Simulation summary

Q: What does SCAN give for LuAg2In (Fm-3m) (in the ScAg2In lattice)?
A: The density of states within about 0.2 eV of the Fermi level is 0.301 states/eV per atom and the mean Fermi velocity is 8.119 10⁵ m/s.

Q: What does r2SCAN give for Ga5Al3P8 (R3m)?
A: The energy of formation is -0.60 eV per atom.

Task: estimate the TASK result for a barium-for-cesium substitution (Ba_Cs) in Cs2AuH5 (I4mm) (1 in every 8 substituted) (remark: doubtful: the moment doesn't fit the electron count, so bands are partly filled on this k-mesh).
Answer: calculated widest gap near the Fermi level 1.796 eV and calculated gap between filled and empty levels 0.000 eV

Q: What does r2SCAN+rVV10 give for Ba3SrCa2Te6 (C2/m) (at T = 300 K)?
A: The median free path (heat carriers) is 31 nm, the median speed (heat carriers) is 1.6 km/s and the median lifetime (heat carriers) is 17 ps.